Calculated properties

Formula; Space group; Case; Method; Remark; Result
In2CuAsTe2; I-4m2, No. 119; -; HSE06 with spin–orbit coupling; -; "S_undoped(300 K) -560 μV K⁻¹; S_undoped(600 K) -282 μV K⁻¹; S_undoped(900 K) -191 μV K⁻¹"
YAsTe; Pnma, No. 62; -; r2SCAN+rVV10; -; electron effective mass m* 0.21 mₑ
silver vanadium fluoride (Ag2VF8); C2/m, No. 12; -; r2SCAN+rVV10; -; "elastic constant C44 4.9 GPa; elastic constant C55 16.1 GPa; elastic constant C66 0.4 GPa; elastic constant C15 -9.0 GPa; elastic constant C25 0.3 GPa; elastic constant C35 -27.9 GPa"
Ba3BO3As; P63/mmc, No. 194; N replacing O (N_O); r2SCAN with HSE06 band edges; further charges may be stable; "N_unpaired (q = 0) 1; N_unpaired (q = -1) 0.00"
P-4m2 InGaSb2(100) [zincblende (110)] on R-3c LaAlO3(10-14); -; -; r2SCAN+rVV10; -; "work of separation W_sep 0.69 J/m2; shortest film–substrate distance 2.20 Å; dipole potential step across the interface 0.57 eV"
intermetallic Mg3Ag2Al7; R-3m, No. 166; Sn replacing Al (Sn_Al) (7-fold site), 1 in 28; optB88-vdW; doubtful: it includes the strain energy of another functional's geometry; ΔE_sub 0.58 eV
SrCa3Cu2; C2/m; -; r²SCAN; -; "EFG V_zz (Sr) -2.81 ×10²¹ V/m²; Sr-site field-gradient asymmetry parameter 0.35; magnitude of the Sr quadrupole coupling constant 20.7 MHz; highest ν_NQR(Sr) 3.42 MHz"
calcium nickel boride (CaNi5B2); Immm, No. 71; -; r²SCAN; -; "closest Ni–B contact distance 1.98 Å; closest Ca–B contact distance 2.87 Å"